Bi3Ge6WO18 [P1] by r²SCAN → unit cell volume 435.4 Å³, number of atoms in the cell 28
Nb2TiCN2 [Pm] by PBEsol → volume of the unit cell 66.63 Å³, number of formula units Z 1
Hf2Si [Pnma] by SevenNet-0 (machine-learned potential) → unit cell volume (Z = 4) 229.2 Å³
ZrTe2 [P-3m1] by PBE+D3(BJ) → unit cell volume 84.35 Å³, number of atoms in the cell 3
CaMgZn2Al [I-4m2] by PBEsol → volume of the conventional unit cell 202.2 Å³, number of formula units Z 2, volume per atom 20.22 Å³
Ag2Zn3Al [R-3m] by r²SCAN → conventional cell volume (hexagonal axes) 278.1 Å³, number of formula units Z 3, volume per atom 15.45 Å³
Ti5Cu3Co2 [P3m1] by r²SCAN → volume of the unit cell (10 atoms) 142.8 Å³, volume per atom 14.28 Å³
SrAuZnSi2 [F222] by r²SCAN → volume of the conventional unit cell (20 atoms) 385.3 Å³
SbOBr [C2/c] by r2SCAN+D4 → volume of the conventional unit cell (Z = 8) 587.3 Å³
Na5GeP3 [P21/c] by HSE06 → volume of the conventional unit cell 774.0 Å³, number of atoms in the cell 36
Sn5C [I-4m2] by HSE06 → cell volume 333.9 Å³, number of atoms in the cell 12
K3Ag3As2 [R-3m] by r²SCAN → unit cell volume (hexagonal axes) 662.9 Å³, number of formula units Z 3